Computed values

formula, symmetry, method, result
rock-salt zirconium monosulfide, -, r²SCAN, volume of the unit cell (8 atoms) 142.2 Å³
orthorhombic AuPd₄In intermetallic, Cmmm, PBEsol, volume of the unit cell (12 atoms) 188.1 Å³
monoclinic Ba₃Y₂Cu₂PtO₁₀, C2/m, r²SCAN, volume of the unit cell 517.7 Å³; number of atoms in the cell 36
Ge2SbAsSe2, P3m1, r²SCAN, volume of the unit cell 153.3 Å³; number of atoms in the cell 6
orthorhombic lanthanum monogermanide (LaGe), Cmcm, PET-MAD-S 1.6 (machine-learned potential), volume of the unit cell (8 atoms) 213.8 Å³
rhombohedral Mg₂CoCd₃ intermetallic, R3̄m, PBEsol, "volume of the unit cell (hexagonal axes, 18 atoms) 338.7 Å³"
orthorhombic calcium iron indium germanide CaFeIn₃Ge, Cmcm, PBE, volume of the unit cell 541.4 Å³; number of atoms in the cell 24
orthorhombic GeSnO₄, Cmmm, PBEsol, volume of the unit cell (12 atoms) 134.7 Å³
2-MnP4, P-1, PBEsol, volume of the unit cell 141.7 Å³; number of atoms in the cell 10
tetragonal mercury gold indium sulfide Hg₂AuInS₄, I4̄2m, r2SCAN+rVV10, volume of the unit cell 395.4 Å³; number of formula units Z 2
trigonal tantalum niobium carbide TaNbC, P3m1, PET-OMat-S (machine-learned potential), volume of the unit cell (Z = 1) 42.40 Å³; volume per atom 14.13 Å³
alpha-hafnium, -, revTPSS, volume of the unit cell (2 atoms) 43.34 Å³; volume per atom 21.67 Å³